Q: What does MACE-MPA-0 (machine-learned potential) give for Hg3S2Se in Immm?
A: The cell volume V (12 atoms) is 273.8 Å³ and the volume per atom is 22.81 Å³.

Task: estimate the rev-vdW-DF2 result for Al$_4$BSb$_5$ in R3m, rhombohedral.
Answer: cell volume V (hexagonal axes, Z = 3) 841.0 Å³ and volume per atom 28.03 Å³

Q: What does rev-vdW-DF2 give for ZrTa$_2$Se$_4$Te$_2$ in P3m1, trigonal?
A: The cell volume V (9 atoms) is 218.7 Å³ and the volume per atom is 24.30 Å³.

Task: estimate the r²SCAN result for Sc5O6 in C2/m.
Answer: cell volume V (22 atoms) 254.5 Å³

Q: What does r²SCAN give for θ-copper dialuminide?
A: The cell volume V is 172.8 Å³ and the number of formula units Z is 4.

Q: What does r2SCAN+rVV10 give for Si$_2$O$_3$(OH)$_2$·3H$_2$O in P1, triclinic?
A: The cell volume V is 193.9 Å³ and the number of formula units Z is 1.

Task: estimate the r²SCAN result for YbZnAlH in P4/nmm, tetragonal.
Answer: cell volume V (8 atoms) 122.2 Å³

Q: What does TM give for LaAuGa$_2$Al$_4$ in P4/mmm, tetragonal?
A: The cell volume V (8 atoms) is 152.0 Å³.

Task: estimate the LDA result for LaGaAl in P$\bar{6}$m2, hexagonal.
Answer: cell volume V 69.54 Å³, number of atoms in the cell 3 and volume per atom 23.18 Å³

Q: What does MACE-MPA-0 (machine-learned potential) give for TiMnRhGe in F$\bar{4}$3m, cubic?
A: The cell volume V (16 atoms) is 219.0 Å³ and the volume per atom is 13.69 Å³.

Task: estimate the PET-OMat-S (machine-learned potential) result for In$_2$AlAsSb$_2$ in P3m1, trigonal.
Answer: cell volume V (Z = 2) 384.1 Å³ and volume per atom 32.01 Å³

Q: What does r²SCAN give for Li$_5$Sn in Cmmm, orthorhombic?
A: The cell volume V is 220.7 Å³ and the number of formula units Z is 2.

Task: estimate the HSEsol+SOC result for ordered Ta$_{0.5}$Nb$_{0.5}$Pt$_4$ in P4/m, tetragonal.
Answer: cell volume V (10 atoms) 151.1 Å³

Q: What does PBEsol give for CdPbPAs in I212121?
A: The cell volume V is 447.8 Å³ and the number of formula units Z is 4.

Q: What does PBE+D3(BJ) give for WMo2VTe8 in Pm?
A: The cell volume V (12 atoms) is 286.4 Å³.

Task: estimate the MACE-MPA-0 (machine-learned potential) result for CoNi$_3$Ge$_4$ in Pm, monoclinic.
Answer: cell volume V (Z = 1) 108.5 Å³

Q: What does LDA give for CoAl$_4$ in I4/mmm, tetragonal?
A: The cell volume V (10 atoms) is 138.9 Å³.

Task: estimate the PBEsol result for Cd$_4$SSe$_2$Te in P2/m, monoclinic.
Answer: cell volume V 182.7 Å³ and number of formula units Z 1

Task: estimate the r²SCAN result for TlAg(SeO$_3$)$_2$ in C2/c, monoclinic.
Answer: cell volume V 610.8 Å³ and number of atoms in the cell 40

Task: estimate the MACE-MPA-0 (machine-learned potential) result for delafossite ScCuO$_2$ in R$\bar{3}$m, rhombohedral.
Answer: cell volume V (hexagonal axes) 157.4 Å³ and number of atoms in the cell 12

Task: estimate the PBEsol result for CuAg4 in Immm.
Answer: cell volume V 156.6 Å³, number of atoms in the cell 10 and volume per atom 15.66 Å³

Task: estimate the MACE-MPA-0 (machine-learned potential) result for TiNi$_3$SiGe in P$\bar{6}$m2, hexagonal.
Answer: cell volume V (6 atoms) 75.65 Å³

Q: What does r²SCAN give for TmIrGa in Pnma, orthorhombic?
A: The cell volume V (Z = 4) is 219.4 Å³ and the volume per atom is 18.28 Å³.

Task: estimate the r²SCAN result for Al4(PO4)3(OH)3 in C2/c.
Answer: cell volume V 954.0 Å³, number of atoms in the cell 100 and volume per atom 9.540 Å³